DFT results

[r2SCAN+rVV10] hafnium zirconium scandium oxynitride glass (Hf₀.₈₅Zr₀.₀₉Sc₀.₀₆O₀.₇₈₈N₀.₇₈₈) (remark: a learned potential made the glass): Cahill–Pohl κ_min at 300 K = 0.91 W/m·K, κ_min (Cahill-Pohl, high-T limit) = 1.0 W/m·K, longitudinal sound speed cL = 4.86 km/s, shear wave speed = 2.52 km/s
[r2SCAN] KAuTe in P6₃/mmc: width of the photon-energy range with indefinite permittivity = 0.00 eV, CIE 1976 a,b chroma = 3.2, L* colour parameter = 56, a* (redness/greenness) = 1, colour coordinate b* = -3, solar absorptance of a flat surface = 74 %
[r2SCAN+U shifted to the HSE06 gap] iron phosphate in C222₁: real part of the refractive index for E ∥ a at 589 nm = 1.68, index of refraction for b-polarized light (589 nm) = 1.68, real part of the refractive index for E ∥ c at 589 nm = 1.69; vs experimental value: FePO4 (heterosite, Pnma): refractive index 1.89 (at 589 nm, middle principal value, natural mineral, may contain Mn), refractive index 1.86 (at 589 nm, least principal value, natural mineral, may contain Mn)
[r2SCAN] LaPd₂Si₂ in I4/mmm, (101) surface plane, Pd termination above Si and, on the other side, La termination above Pd: mean specific surface energy = 1.47 J/m², average tensile surface stress (τ11 + τ22)/2 = 1.1 N/m
[r2SCAN] Zr₆FeSe₂ in P6̄2m: mean-field estimate of the ordering temperature = 320 K, θCW = 320 K, spin-wave bandwidth = 292 meV
[LDA] ordered Ta₀.₇₅Nb₀.₂₅S₂ in R3̄m: theoretical Eg = 0.0 eV
[r2SCAN+SOC] CsLaZnTe₃ in Cmcm: electrical conductivity per relaxation time σ/τ of the undoped material at 900 K = 0.00011 ×10¹⁸ per Ω m s
[r2SCAN] Y3Ga4Ge2 in P-62m: DOS(EF) = 0.38 per eV per atom